Computed values

When AgCuSnTe3 in P21/m is calculated with r²SCAN+rVV10, the distance to the convex hull is 84 meV per atom, the cohesion energy is 3.13 eV/atom, the density of states at the Fermi energy is 0.46 per eV per atom, the band-structure Sommerfeld coefficient γ_band is 6.54 mJ/(mol K²), the calculated density is 7.15 g/cm^3 and the formation energy E_f calculated with spin–orbit coupling (SOC) is -0.078 eV/atom.
When Sc2Mo in P4/nmm, #129 is calculated with r2SCAN meta-GGA, the distance to the convex hull is 45 meV per atom, the cohesion energy is 4.52 eV/atom, the density of states at the Fermi energy is 0.76 per eV per atom, the band-structure Sommerfeld coefficient γ_band is 5.37 mJ/(mol K²) and the calculated density is 4.82 g/cm^3.
We ran r2SCAN meta-GGA on Zr5Pd in Cmmm, #65 and found that its distance to the convex hull is 84 meV per atom, its cohesion energy is 5.59 eV/atom, its density of states at the Fermi energy is 1.09 per eV per atom, its band-structure Sommerfeld coefficient γ_band is 15.36 mJ/(mol K²) and its calculated density is 7.27 g/cm^3.
When NiAl3 is calculated with r2SCAN meta-GGA, the volumetric change from elements to compound is -1.68 %, the enthalpy of formation is -159.48 kJ/mol, the E(compound) − E(competing phases) is -4.84 kJ/mol, the E is 187.200 GPa, the incompressibility is 125.5 GPa and the polycrystalline shear modulus is 74.8 GPa.